Within r2SCAN+rVV10, amorphous Si52B42C6 at 2.485 g/cm³ (remark: a learned potential made the glass) is found to have a system pressure of 0.0 GPa.